Computed values

C1 Ni1 Rh2 Zn1 (P4/mmm); HSE06; unit cell volume: 59.35 Å³; number of atoms in the cell: 5